Computed values

Crystal	Symmetry	Case	Functional	Remark	Result
monoclinic HfO2	P21/c	Sr on Hf's site next to interstitial F	PBE0	Sr_Hf–F_i(0) can rearrange into a lower defect; the host may rearrange around Sr_Hf–F_i(0); Sr_Hf–F_i(-1) can rearrange into a lower defect; the host may rearrange around Sr_Hf–F_i(-1); Sr_Hf–F_i can rearrange into a lower defect	acceptor ionization energy (0/−1) 1.05 eV
Zn₄Cu₂Sr₉O₁₄	No. 12	antisite strontium on the zinc sublattice, Wyck. 4i, x/a = 0.4, y/b = 0, z/c = 0.46	r2SCAN with HSE06 band edges	-	(+1/0) CTL above the VBM 0.76 eV; donor ionization energy (+1/0) 2.87 eV
InKBr₃	No. 147	tellurium on the bromine site, Wyckoff position 6g (0.09, 0.39, 0.12)	hybrid DFT (HSE06)	-	(+1/−1) CTL above the VBM 1.73 eV; (+1/−1) CTL below the CBM 1.59 eV
SiSe2	P21/c	Si vacancy, site 4e at 0.36 0.2 0.36	hybrid DFT (HSE06)	further charges may be stable	(+2/0) CTL above the VBM 0.59 eV; (+2/0) CTL below the CBM 2.65 eV; acceptor ionization energy (0/−1) 1.89 eV; (0/−1) CTL below the CBM 1.36 eV; (−1/−2) CTL above the VBM 1.93 eV; (−1/−2) CTL below the CBM 1.32 eV
hexagonal GaN	-	defect pair of a native nitrogen interstitial and sulfur on the nitrogen site	hybrid DFT (HSE06)	the host may rearrange around S_N–N_i(+2)	(+2/+1) CTL above the VBM 0.66 eV; (+2/+1) CTL below the CBM 2.54 eV
Al₂InAg₃Se₆	No. 82	selenium monovacancy, Wyckoff position 8g (0.23, 0.26, 0.12)	r2SCAN+rVV10 with HSE06 band edges	-	(+2/0) CTL above the VBM 0.35 eV; (+2/0) CTL below the CBM 1.45 eV; acceptor ionization energy (0/−1) 1.66 eV; (0/−1) CTL below the CBM 0.15 eV
argutite (GeO₂)	-	defect pair of nitrogen on the oxygen site and fluorine on the oxygen site	hybrid DFT (HSE06)	F_O–N_O(+6) may not be converged; F_O–N_O(+4) may not be converged; the host may rearrange around F_O–N_O(+6)	(+6/+4) CTL above the VBM 0.04 eV; (+6/+4) CTL below the CBM 3.70 eV
magnesite (MgCO₃)	-	native oxygen interstitial	DD-RSH-CAM	-	(+1/0) CTL above the VBM 2.54 eV; donor ionization energy (+1/0) 7.61 eV; (0/−2) CTL above the VBM 5.60 eV; (0/−2) CTL below the CBM 4.55 eV
beta-Si₃N₄	No. 176	defect pair of boron on the silicon site and aluminum on the silicon site	PBE0	-	acceptor ionization energy (0/−1) 1.42 eV; (−1/−2) CTL above the VBM 2.14 eV
KAgO	I4/mmm	K vacancy	r2SCAN with HSE06 band edges	further charges may be stable	acceptor ionization energy (0/−1) 0.84 eV; (0/−1) CTL below the CBM 2.10 eV
hexagonal Mg₃BN₃	-	hydrogen interstitial	r2SCAN with HSE06 band edges	-	(+1/−1) CTL above the VBM 2.15 eV; (+1/−1) CTL below the CBM 0.38 eV
β-Ga₂O₃	-	gallium monovacancy, Wyck. 4i, x/a = 0.09, y/b = 0, z/c = 0.29	hybrid DFT (HSE06)	further charges may be stable	(+3/+2) CTL above the VBM 1.01 eV; (+3/+2) CTL below the CBM 3.20 eV; (+2/+1) CTL above the VBM 1.37 eV; (+2/+1) CTL below the CBM 2.83 eV; (+1/0) CTL above the VBM 1.70 eV; donor ionization energy (+1/0) 2.51 eV
GaInO₃	No. 148	magnesium on the indium site	r2SCAN with HSE06 band edges	-	acceptor ionization energy (0/−1) 1.13 eV; (0/−1) CTL below the CBM 2.29 eV
Bi₂BaB₄O₁₀	No. 14	native oxygen interstitial	r2SCAN with HSE06 band edges	-	(+2/+1) CTL above the VBM 0.64 eV; (+2/+1) CTL below the CBM 4.06 eV; (+1/0) CTL above the VBM 1.03 eV; donor ionization energy (+1/0) 3.67 eV; (0/−2) CTL above the VBM 2.10 eV; (0/−2) CTL below the CBM 2.60 eV
RbAuSe	Cmcm	interstitial H	hybrid DFT (HSE06)	further charges may be stable	(+1/−1) CTL above the VBM 1.27 eV; (+1/−1) CTL below the CBM 1.38 eV
SnSr₂	No. 62	vanadium on the strontium site, Wyckoff site 4c, atomic coordinates 0.15, 0.25, 0.57	r2SCAN with HSE06 band edges	-	(+1/0) CTL above the VBM 0.09 eV; donor ionization energy (+1/0) 0.50 eV; acceptor ionization energy (0/−1) 0.58 eV; (0/−1) CTL below the CBM 0.02 eV